Computed values

compound, space group, case, method, frequency of the lowest Γ-point optical mode (negative values denote imaginary frequencies) [1/cm]
Sc6As2PS3, C2/m, -, DFT-HSE06, 128.1
NaKH2, R3m, -, vdW-DF, 83.42
CuNCO, Cmcm, -, r2SCAN+D3(BJ), -85.33
tetragonal SrTiO3, I4/mcm, +2.4% shear strain between [110] and [001], PET-MAD-S 1.6 (machine-learned potential), -93.22
HfPd2Sn, Fm-3m, on the lattice of LiPd2Sn, BEEF-vdW, 129.1
Al3PN2, P3m1, -, PET-OMAD-S (machine-learned potential), 133.1
Li2Ge2Se3, C2/m, -, PET-MAD-S 1.6 (machine-learned potential), -77.91
SrMg2H6, P-31m, -2.25% biaxial strain in the (11-20) plane, vdW-DF-C09, -52.16
CoGaGe, F-43m, -, DFT-HSE06, 184.0
Ti2AgH2, I4/mmm, same cell size and shape as Ti2FeH2, SevenNet-l3i5 (machine-learned potential), 157.6
TiPtPd, P4/nmm, -, DFT-r2SCAN, 73.98
Sn6Se2Te3S, C2, -, SevenNet-l3i5 (machine-learned potential), -46.14